DFT results

half-Heusler TiIrAs (space group F-43m) was studied in r2SCAN + SOC, where its r2SCAN+SOC band gap equals 0.98 eV.

tetragonal Rb2K5O2I3 (space group I4/mmm, no. 139) was studied in r2SCAN + SOC, where its r2SCAN+SOC band gap equals 1.68 eV.

HgIr2S4 (space group Fd-3m) was studied in r2SCAN + SOC, where its r2SCAN+SOC band gap equals 1.03 eV.

orthorhombic Cs2Pt3S4 (cesium platinum sulfide) (space group Fmmm, no. 69) was studied in r2SCAN + SOC, where its r2SCAN+SOC band gap equals 1.78 eV.

Al16Si2B6O37 (space group C2/m) was studied in r2SCAN + SOC, where its r2SCAN+SOC band gap equals 5.10 eV.

Within r2SCAN + SOC, C2H3O3PPb (space group R-3) is found to have a r2SCAN+SOC band gap of 4.15 eV.

monoclinic SrPb5S6 (strontium lead sulfide) (space group C2/m, no. 12) was studied in r2SCAN + SOC, where its r2SCAN+SOC band gap equals 0.80 eV.

Within r2SCAN + SOC, trigonal ordered W0.25Mo0.75TeSe (space group P3m1, no. 156) is found to have a r2SCAN+SOC band gap of 0.16 eV.